DFT results

Calculations on RbLaHgTe3 in Cmcm with r2SCAN+rVV10 yield a calculated band gap of 1.36 eV.